DFT results

Compound  Space group  System  Method  Remark  Result
Sr6GaN5  P63/mcm  -  r2SCAN+SOC  The undoped crystal's own electrons and holes change the coefficient by 10 μV/K or more up to 10¹⁹ per cm³ at 600 K and up to 10²⁰ at 900 K, and the second set's often at heavier doping and lower temperature too. Those values, of which some even have their sign reversed, hang on the gap, and on giving electrons and holes the same relaxation time. r2SCAN usually makes a gap too narrow. HSE06 gives these bands a gap of 1.17 eV  Seebeck coefficient at zero doping and 300 K with 1/τ(E) ∝ DOS(E) -895 uV/K; Seebeck coefficient at zero doping and 600 K with 1/τ(E) ∝ DOS(E) -450 uV/K; Seebeck coefficient at zero doping and 900 K with 1/τ(E) ∝ DOS(E) -295 uV/K
Zn2GaMg  Pmma, No. 51  -1% uniaxial deformation along [001]  hybrid DFT (HSE06)  -  theoretical E_gap 0.0 eV
Ba2PuN3  Cmcm  -  DFT (r2SCAN)  -  theoretical min. direct gap 0.62 eV; theoretical E_g (with SOC) 0.50 eV
1L MoSi2N4/Ni(100)  -  -  r2SCAN+rVV10 with HSE06 band edges  this method failed a lab check: a barrier's change between two contacts, against spectra  Schottky barrier to the conduction band 0.00120 eV; Schottky barrier to the valence band 2.38 eV
TaV3Ge2C2  P3m1, No. 156  -  OFR2  -  formation enthalpy -0.5 eV/atom
Y2ZnGe3  Pnma  -  DFT (r2SCAN)  -  intraband plasma frequency 1.62 eV; square root of the mean-square Fermi velocity 3.47 ×10⁵ m/s; product of electrical resistivity ρ and carrier mean free path λ 70.8 ×10⁻¹⁶ Ω m²; minimum plasma frequency 1.49 eV; highest plasma frequency ω_p in any direction 1.80 eV; resistivity scaling figure of merit ρλ for the best axis 59.1 ×10⁻¹⁶ Ω m²
delta-europium pyrosilicate  Pnma, No. 62  -  hybrid DFT (HSE06)  -  theoretical min. direct gap 3.37 eV
Sc2Se3 (scandium sesquiselenide)  C2/m, No. 12  at a temperature of 600 K  DFT (r2SCAN)  -  frequency at which the normalised accumulated lattice thermal conductivity for 100 nm crystallites reaches 50% 60 1/cm; frequency at which the normalised accumulated lattice thermal conductivity for 100 nm crystallites reaches 90% 154 1/cm
Mn3SbTe3  P6_3/m, No. 176  -  r2SCAN+rVV10  -  mean Mn on-site force constant 81 N/m; mean Sb on-site force constant 63 N/m; mean Te on-site force constant 88 N/m
ZnNiFe4O8  R3m  -  DFT (r2SCAN)  -  T_MFA 739 K; θ_CW -720 K; width of the magnon spectrum 161 meV
Ag2Po (silver polonide)  P2_1/c, No. 14  -  DFT (r2SCAN)  -  atomic volume 24 Å³ per atom
SrMg6Ni6  Immm, No. 71  -  DFT (r2SCAN)  -  main component V_zz of the EFG tensor at Sr -0.50 ×10²¹ V/m²; asymmetry parameter η of the Sr EFG tensor 0.83; Sr quadrupolar coupling magnitude 3.67 MHz; highest Sr NQR frequency 0.577 MHz
In0.16Ge0.12Te0.72 glass  -  -  r2SCAN+rVV10  a learned potential made the glass  density (d) 5.636 g/cc; tensile modulus 21.808 GPa; average coordination number 2.920; avg. bond length 2.804 Å; formation energy -0.078 eV/atom
Ra2SeF2  I4/mmm, No. 139  -  PBEsol+D4+SOC  -  formation enthalpy -3.0 eV/atom
Cr3PoTe3  Cm, No. 8  -  DFT (r2SCAN)  -  theoretical density 6.93 g/cc; energy relative to competing phases 0 meV/atom; crystal binding energy relative to isolated atoms 3.17 eV/atom; D(E_F) 0.31 per eV per atom
MoPt  P4/nmm  -  DFT (LDA)  -  theoretical E_gap 0.0 eV